Calculated properties

Q: What does DFT-r2SCAN give for nitrogen in an interstitial position (N_i) in B2Ni5 (space group C2/c)?
A: The binding energy of one added N atom is -1.18 eV, the volume that one added N atom takes up is 6.8 Å³ and the change of the cell's net moment with one N atom added is 0.00 μB.